| crystal | symmetry | functional | remark | result |
|---|---|---|---|---|
| omega-zirconium | - | revTPSS | - | cell volume (3 atoms) 67.73 Å³ |
| tantalum phosphide (TaP) | I41md, No. 109 | DFT (LDA) | - | cell volume 121.4 Å³; number of formula units Z 4 |
| TiMo3 | Immm | hybrid DFT (HSE06) | - | cell volume (16 atoms) 245.9 Å³ |
| Nb5Al3B | P63/mcm | DFT (r2SCAN) | - | cell volume (Z = 2) 285.8 Å³ |
| Zr6AgSn | Pm-3, No. 200 | AM05 | - | cell volume (Z = 1) 168.7 Å³ |
| GaSi5 | P-3m1, No. 164 | DFT (r2SCAN) | - | cell volume 1447 Å³; number of atoms in the cell 72 |
| ScPd6Te | P4/mmm, No. 123 | r²SCAN-L | - | cell volume (8 atoms) 132.3 Å³ |
| Y2InP | C2/m | DFT-PBEsol | - | cell volume 202.2 Å³; number of formula units Z 2; volume per atom 25.27 Å³ |
| Ba2Mn2Ni2Sb3As | C2, No. 5 | hybrid DFT (HSE06) | doubtful | cell volume (20 atoms) 507.1 Å³ |
| HfZrPd4 | Cmmm, No. 65 | DFT-PBEsol | - | cell volume 199.4 Å³; number of formula units Z 2; volume per atom 16.62 Å³ |
| Ca2Pd2Ge | C2/c | MACE-MPA-0 (machine-learned potential) | - | cell volume (Z = 4) 432.9 Å³; volume per atom 21.64 Å³ |
| Sc2PSb | C2/m, No. 12 | SOGGA11 | - | cell volume 180.7 Å³; number of atoms in the cell 8 |
| Sr2TiSnO6 | P4/mmm, No. 123 | DFT-PBE | - | cell volume 130.9 Å³; number of formula units Z 1 |
| HfSi3C2Ge2 | Pmm2, No. 25 | PET-MAD-S 1.6 (machine-learned potential) | - | cell volume 128.0 Å³; number of formula units Z 1 |
| KVCl2F2 | Cmmm, No. 65 | r²SCAN+U | - | cell volume 488.9 Å³; number of formula units Z 4; volume per atom 20.37 Å³ |
| chalcopyrite magnesium germanium arsenide | - | DFT (r2SCAN) | - | cell volume (16 atoms) 394.3 Å³ |
| Sr2NiCuP2 | P-6m2, No. 187 | AM05 | - | cell volume 118.8 Å³; number of atoms in the cell 6 |
| Ti2NbC | C2/m | PET-OMat-S (machine-learned potential) | - | cell volume 115.4 Å³; number of formula units Z 2; volume per atom 14.43 Å³ |
| SnGe2Sb6S3Te9 | Cm | rVV10 | - | cell volume 1309 Å³; number of formula units Z 2; volume per atom 31.17 Å³ |
| tungsten diarsenide (WAs2) | C2/m, No. 12 | PET-OMat-S (machine-learned potential) | - | cell volume (Z = 4) 208.4 Å³ |
| Cs2SrB3CN2 | C2 | r²SCAN+rVV10 | - | cell volume (18 atoms) 490.9 Å³; volume per atom 27.27 Å³ |
| AuInSTe | I212121, No. 24 | PET-OMat-S (machine-learned potential) | - | cell volume 469.3 Å³; number of formula units Z 4 |
| LaNi2B2 | C2/c, No. 15 | DFT (r2SCAN) | - | cell volume (20 atoms) 262.4 Å³; volume per atom 13.12 Å³ |
| AlBN2 | R3 | PBE+D3(BJ) | - | cell volume (hexagonal axes, 36 atoms) 388.1 Å³ |
| silver gallium selenide (AgGaSe2) | Pmn21, No. 31 | PET-OMAD-S (machine-learned potential) | - | cell volume (Z = 2) 197.3 Å³ |
| InAl2GaPSb3 | Cm, No. 8 | hybrid DFT (HSE06) | - | cell volume (16 atoms) 449.8 Å³ |
| YAl3O6 | C2/c | DFT (r2SCAN) | - | cell volume (40 atoms) 426.4 Å³; volume per atom 10.66 Å³ |
| ScGaN2 | R-3m, No. 166 | PET-MAD-S 1.6 (machine-learned potential) | - | cell volume (hexagonal axes, 12 atoms) 124.0 Å³; volume per atom 10.34 Å³ |
| Ni7Pt25 | R-3m, No. 166 | DFT (r2SCAN) | - | cell volume (hexagonal axes, 96 atoms) 1396 Å³ |
| KEuAlNbO6 | P1 | DFT (r2SCAN) | - | cell volume (Z = 1) 115.4 Å³ |
| Rh2NiIn4 | I4/mmm, No. 139 | SevenNet-0 (machine-learned potential) | - | cell volume 261.9 Å³; number of atoms in the cell 14 |
| NaNCO | R3m, No. 160 | DFT-PBE | - | cell volume (hexagonal axes) 182.2 Å³; number of atoms in the cell 12; volume per atom 15.18 Å³ |